Calculated properties

* PtI2Br [C2/c]: r²SCAN unit cell volume (Z = 8) 1067 Å³
* W4SiC2P [P-6m2]: AM05 conventional cell volume (Z = 1) 99.88 Å³